Computed values

We ran r2SCAN meta-GGA on Ca2MgN2 (I4/mmm) and found that its unit cell volume (10 atoms) is 169.3 Å³ and its volume per atom is 16.93 Å³.
We ran PET-OMat-S (machine-learned potential) on Mn5Pt (Cmmm) and found that its unit cell volume (Z = 2) is 154.2 Å³.
When Cd8Hg3S2Se10Zn (P1) is calculated with PET-OMat-S+D3(BJ) (machine-learned potential), the unit cell volume is 666.2 Å³ and the number of atoms in the cell is 24.
When AsHf2SbSi2 (Pmma) is calculated with r2SCAN meta-GGA, the unit cell volume is 225.6 Å³ and the number of formula units Z is 2.
We ran DFT (PBEsol) on Ni2SnS4 (Fd-3m) and found that its unit cell volume is 991.4 Å³ and its number of formula units Z is 8.
When Sb3Te2 (R-3m) is calculated with r2SCAN+rVV10, the unit cell volume (hexagonal axes) is 468.6 Å³ and the number of atoms in the cell is 15.
We ran DFT (PBEsol) on Bi2GaIn (R3m) and found that its unit cell volume (hexagonal axes) is 425.2 Å³, its number of formula units Z is 3 and its volume per atom is 35.44 Å³.
When Mg3O8Pb5 (Imm2) is calculated with DFT (PBEsol), the unit cell volume is 599.9 Å³ and the number of atoms in the cell is 32.